Task: estimate the r²SCAN result for a random alloy of Hf0.5Sm0.5N (Fm-3m).
Answer: formation energy from the elements -1.80 eV per atom